DFT results

| formula | symmetry | system | experiment | theory | remark | result |
|---|---|---|---|---|---|---|
| Ca3Ti2O7(100) with a Mg2Si(111) overlayer | - | - | - | r2SCAN+rVV10 | - | work of separation 1.27 J/m²; shortest distance across 1.99 Å; interface dipole 1.62 eV |
| amorphous silicon-carbon-hydrogen (22 at.% Si, 64 at.% C and 14 at.% H, ρ = 2.324 g/cm³) | - | - | - | r2SCAN+rVV10 | a learned potential made the glass | pressure 2.5 GPa |
| LaNi4Rh | Cmmm, #65 | - | - | DFT-r2SCAN | - | permittivity at 633 nm (ε1) -5.6; permittivity at 633 nm (ε2) 27 |
| Sr2Cu2ZnO2S2 | I4/mmm, #139 | - | - | DFT-r2SCAN | - | highest phonon frequency 633 cm-1; highest longitudinal phonon frequency at gamma 566 cm-1; mean phonon frequency 197 cm-1; Debye temperature of the mean phonon frequency 379 K; widest phonon gap 0 cm-1; zero point energy 36.7 meV/atom |
| Ba2SrCa3Te6 | C2/m, #12 | p-type carriers | - | r2SCAN + SOC | - | highest power factor over relaxation time (300 K) 5.3 ×10¹⁰ W/(m K² s); highest power factor over relaxation time (600 K) 14 ×10¹⁰ W/(m K² s); highest power factor over relaxation time (900 K) 24 ×10¹⁰ W/(m K² s) |
| Pt3TeS8 | R-3m, #166 | - | - | r2SCAN+rVV10 | - | electron effective mass 0.47 electron masses |
| TiMoSi4 | F222 | - | - | HSE12s | - | density of states within about 0.2 eV of the Fermi level 0.204 states/eV per atom |
| PdAu2Al4 | R-3m, #166 | - | - | N12 | - | formation energy -0.28 eV per atom |
| Ba4Pt3O9 | P1, #1 | - | - | a photodiode's simulation (drift-diffusion, with HSE06's gap and AMSET on r2SCAN's bands) | - | photodiode bandwidth 0.04 GHz; bandwidth-efficiency product 0.04 GHz; saturation current density 3.69 A/cm²; quantum efficiency at 248 nm 100 % |
| Ca2SrTi2O7 | I4/mmm, #139 | - | - | MACE-MPA-0 (machine-learned potential) | - | bulk modulus 154 GPa |
| pyrite-type platinum diarsenide | - | - | Debye temperature = 325 K (approximate) | DFT-r2SCAN | - | longitudinal speed of sound 5.20 km/s; transverse speed of sound 3.07 km/s; Debye temperature 383 K |
| La2Pd7Al12 | P-6, #174 | - | - | DFT-r2SCAN | - | states at the Fermi level 0.25 per eV per atom |
| Nb2PtSe4S2 | C2/m, #12 | - | - | r2SCAN+rVV10 | - | reflectance (450 nm) 37 %; reflectance (550 nm) 35 %; reflectance (633 nm) 35 %; reflectance (650 nm) 34 % |
| molybdenum diphosphide | Cmc21, #36 | As on the P site (5-fold site), 4.17% As-doped | - | DFT (LDA) | - | density of states within about 0.4 eV of the Fermi level 0.184 states/eV per atom |
| K7Ta(SO4)6 | R-3, #148 | - | - | DFT-r2SCAN | - | elastic constant (C11) 48.4 GPa; elastic constant (C12) 17.8 GPa; elastic constant (C13) 19.4 GPa; elastic constant (C33) 36.3 GPa; elastic constant (C44) 19.9 GPa; elastic constant (C14) -2.6 GPa |
| BaYCuS3 | Cmcm, #63 | evaluated at temperature T = 300 K | - | DFT-r2SCAN | - | frequency below which heat is carried in 100 nm grains (50%) 71 cm-1; frequency below which heat is carried in 100 nm grains (90%) 155 cm-1 |